First-principles data

We ran r²SCAN on CaInAlCl6 in #149 and found that its highest zone-centre vibration of the computed cell is 336.0 cm⁻¹.
When a configurationally random alloy of RhGa0.233Mg0.767 in #221 is calculated with r²SCAN, the volume is 14.4 Å³ per atom.
We ran r2SCAN+D3(BJ) on Pt5S3Se5Te2 in P3m1 (-3% biaxial strain in the (0001) plane, other dimensions held) and found that its mean distance to the nearest neighbour is 2.475 Å, its shortest distance from Pt to its first shell of neighbours is 2.409 Å and its longest distance from Pt to its first shell of neighbours is 2.617 Å.
When CaO2H2 (0001) contacted by V3Sn (111) is calculated with r2SCAN+rVV10 with HSE06 band edges (remark: this method failed a lab check: a barrier's change between two metals on one substrate), the electron barrier is 1.58 eV and the hole barrier is 4.56 eV.
We ran r²SCAN on Na3Li2ReO6 in #12 and found that its hole mass (along a) is 2.8 m_e and its hole mass (along b) is 3.5 m_e.
We ran r²SCAN on CsAl(CN2)2 in #43 and found that its energy of formation is -0.62 eV per atom.
We ran r²SCAN on Fr2Rb2Ag4TeSe3 in Cm and found that its energy of formation is -0.78 eV per atom.
When YNiSi in Pnma (at 600 K) is calculated with r²SCAN (remark: metallic, and in good metals electrons carry most of the heat; by r2SCAN, their part is 17 W/(m K) at 300 K; the lattice part leaves out scattering by electrons, so may be too high), the lattice thermal conductivity is 2.1 W/(m K), the isotopically pure lattice thermal conductivity is 2.1 W/(m K), the lattice thermal conductivity in 100 nm grains is 1.7 W/(m K), the lattice thermal diffusivity is 0.88 mm²/s, the isochoric heat capacity is 2.39 MJ/(m³ K) and the heat capacity weighted anharmonic linewidth percent of frequency is 4.8.